Formula & Space group & Theory & Result \\
\hline
BaSiN2 & Cmce & DFT (r2SCAN) & hole eff. mass (a direction) 0.67 mₑ; hole mass parallel to the c-axis 0.72 mₑ; hole effective mass along the b axis 5.5 mₑ \\
La$_{2}$RuIn$_{8}$ & P4/mmm & DFT (r2SCAN) & spectral reflectance R(λ) at 450 nm 60 %; spectral reflectance R(λ) at 550 nm 62 %; spectral reflectance R(λ) at 633 nm 64 %; spectral reflectance R(λ) at 650 nm 65 % \\